{"formula": "magnesium polonide (MgPo)", "sg": "F4̄3m, no. 216", "xc": "r²SCAN", "unit cell volume [Å³]": 295.0, "number of formula units Z": 4}
{"formula": "Br5 Mn1 Ti1", "sg": "C2/m, no. 12", "xc": "r²SCAN+U+rVV10", "unit-cell volume (Z = 4) [Å³]": 781.2, "volume per atom [Å³]": 27.90}
{"formula": "LiLaSiO4", "sg": "P21/c", "xc": "r²SCAN", "cell volume V (Z = 4) [Å³]": 346.4}
{"formula": "PtPd3Ni2Si3", "sg": "Amm2", "xc": "DFT-LDA", "volume of the unit cell [Å³]": 228.7, "number of atoms in the cell": 18}
{"formula": "Ge1 Nb1 Sc1", "sg": "P4/nmm, no. 129", "xc": "r²SCAN+rVV10", "unit cell volume (Z = 2) [Å³]": 112.9}
{"formula": "LHO (La₂Hf₂O₇)", "sg": "C2/m, no. 12", "xc": "r²SCAN+D3(BJ)-ATM", "unit cell volume [Å³]": 394.6, "number of formula units Z": 2}
{"formula": "Ag1 F6 Fe1 Li1", "sg": "C2/c, no. 15", "xc": "r²SCAN", "cell volume [Å³]": 434.5, "number of atoms in the cell": 36, "volume per atom [Å³]": 12.07}
{"formula": "Ba2 O6 Sn1 Zr1", "sg": "Fm3̄m, no. 225", "xc": "GGA-PBEsol", "unit cell volume [Å³]": 572.0, "number of formula units Z": 4, "volume per atom [Å³]": 14.30}
{"formula": "Ag1 Pd1 Sc2", "sg": "Immm, no. 71", "xc": "r²SCAN", "conventional cell volume (Z = 2) [Å³]": 150.8, "volume per atom [Å³]": 18.85}
{"formula": "Sr2LiSi", "sg": "Amm2", "xc": "MACE-MPA-0 (machine-learned potential)", "remark": "doubtful: it relaxed to a cell whose proportions differ from the given one's by over 8%", "unit cell volume [Å³]": 253.4, "number of formula units Z": 2}
{"formula": "half-Heusler YNiBi", "xc": "GGA-PBEsol", "unit cell volume (12 atoms) [Å³]": 260.9}
{"formula": "Cr1 Cu1 Ga2 Hf2 Ir2", "sg": "P4̄m2, no. 115", "xc": "MACE-MPA-0 (machine-learned potential)", "unit cell volume [Å³]": 124.4, "number of formula units Z": 1}
{"formula": "Ga1 Si2 Y2", "sg": "Immm, no. 71", "xc": "PET-MAD-S 1.6 (machine-learned potential)", "conventional cell volume [Å³]": 204.4, "number of atoms in the cell": 10, "volume per atom [Å³]": 20.44}
{"formula": "As1 Bi2 Ga1 In2", "sg": "I4̄m2, no. 119", "xc": "r²SCAN+SOC", "unit cell volume (Z = 2) [Å³]": 397.0}
{"formula": "Co1 Ga1 Hf4", "sg": "I422, no. 97", "xc": "r²SCAN", "cell volume (Z = 2) [Å³]": 224.2}
{"formula": "HfZrSn2Se8", "sg": "C2", "xc": "GGA-PBEsol", "volume of the conventional unit cell [Å³]": 723.8, "number of formula units Z": 2}